{"compound": "CaF₂ in contact with Si(111)", "method": "r²SCAN with HSE06 band edges", "remark": "doubtful; this method failed its lab check", "hole barrier height [eV]": 6.94}
{"compound": "TiNbPd", "space_group": "P-3m1", "method": "r2SCAN", "free-carrier plasma frequency [eV]": 4.27, "root mean square (RMS) electron velocity on the Fermi surface [×10⁵ m/s]": 3.61, "ρ0 × λ [×10⁻¹⁶ Ω m²]": 10.9, "plasma frequency along the direction where it is lowest [eV]": 3.69, "maximum plasma frequency [eV]": 5.23, "product of resistivity and electron mean free path along the most favourable axis [×10⁻¹⁶ Ω m²]": 7.67}